First-principles data

Calculations on ZnCu$_{2}$Br$_{4}$ (P$\bar{4}$2m) (at 4.5 GPa) with HSE06 yield a lowest zone-center optical phonon frequency (negative if imaginary) of 43.27 1/cm.
With PET-OMat-S (machine-learned potential), we obtain for Cs4BaSr3Bi4 (I-42m) (+0.8% biaxial strain in the (001) plane) (remark: without LO-TO splitting) a top zone-centre optical mode of 124 1/cm.
Calculations on a Re-for-Nb substitution in Al$_{2}$Nb$_{3}$C (P4$_{1}$32) (site fraction 1/12) with r2SCAN yield an a of 7.061 angstrom, an average distance from the dopant site to its 2 nearest neighbors of 2.144 angstrom and a lattice volume change on a per-atom basis of -1.448 %.
With r2SCAN, we obtain for SrOHAt (Pnma) a 2p-projected electron count per O site in the occupied bands of 5.2, a barycentre of the filled part of the O 2p band referenced to the valence band edge E$_{v}$ of -3.03 eV, a 1s-projected electron count per H site in the occupied bands of 0.3, a barycentre of the filled part of the H 1s band referenced to the valence band edge E$_{v}$ of -5.74 eV, a 6p-projected electron count per At site in the occupied bands of 5.7 and a barycentre of the filled part of the At 6p band referenced to the valence band edge E$_{v}$ of -1.24 eV.
With r2SCAN, we obtain for PdCa$_{2}$F$_{6}$ (Cmce) an average second-order on-site IFC of Ca atoms of 130 N/m, an average second-order on-site IFC of Pd atoms of 372 N/m and an average second-order on-site IFC of F atoms of 110 N/m.
With r2SCAN+rVV10, we obtain for Bi$_{5}$PdBa$_{8}$ (I$\bar{4}$) a V$_{zz}$(Pd) of -2.10 ×10²¹ V/m², a (V$_{xx}$ − V$_{yy}$)/V$_{zz}$ at the Pd site of 0.00, an abs(C$_{Q}$) for Pd of 33.5 MHz and a highest Pd NQR frequency of 10.1 MHz.
With PBEsol+D3, we obtain for CBrAs (R3m) a directional harmonic mean hole mass ⟨1/m$_{h}$*⟩⁻¹ of 1.379 m_e.
With r2SCAN+rVV10 shifted to the HSE06 gap, we obtain for TaBaSbS$_{6}$ (P312) a calculated optical absorption onset relative to E$_{g}$ of 0.15 eV, a direct absorption onset at α = 10 μm⁻¹ of 1.90 eV, a linear absorption coefficient (direct transitions, 589 nm) of 17 per μm and a maximum theoretical PV efficiency for a 0.5-micrometer-thick absorber (direct absorption only) of 23.4 %.